Computed values

Rh5Mn4Mg (space group P4/mmm) by r2SCAN -> shear modulus 84.1 GPa, Young's modulus 216 GPa, Poisson ratio 0.28, density 8.99 g/cm³, hydrostatic bulk modulus 167 GPa, universal anisotropy index 0.21